Computed values

Within r2SCAN+rVV10, the Zr₅Te₄(110)/ZrSiO₄(110) interface is found to have a minimum atom–atom distance between film and substrate of 2.17 Å and an interface dipole potential step ΔV of -0.51 eV. Within MACE-MPA-0 (machine-learned potential), Ti3VC2Ga2 (space group P3m1) is found to have a bulk modulus K of 153 GPa. Within DD-RSH-CAM, interstitial Dy in DyOF (space group R-3m) (remark: 4f levels left out) is found to have a trap level Et − Ev (−/0) of 7.32 eV and a trap depth Ec − Et (−/0) of 1.17 eV. Within DFT-r2SCAN, tetragonal RhIrAl₂ (space group No. 123) is found to have a D(EF) of 0.30 per eV per atom.